formula & space group & theory & CIELAB lightness L* & CIELAB a* & CIE b* & CIELAB chroma C* \\
\hline
cubic Y$_{4}$AuGa$_{12}$ intermetallic & Im$\bar{3}$m, cubic & DFT (r2SCAN) & 86 & -1 & 0.00 & 1 \\